Calculated properties

| Compound | Symmetry | Case | Theory | Remark | Charge-state 0 formation energy (E_F at the VB maximum) [eV] | Charge-state -1 formation energy (E_F at the VB maximum) [eV] |
|---|---|---|---|---|---|---|
| orthorhombic MgNb2O6 | No. 60 | N incorporated on the O sublattice (NO), Wyckoff position 8d at (0.24, 0.38, 0.42), chemical potential limit that minimizes the defect formation energy | r²SCAN with HSE06 band edges | further charges may be stable | 2.55 | 4.66 |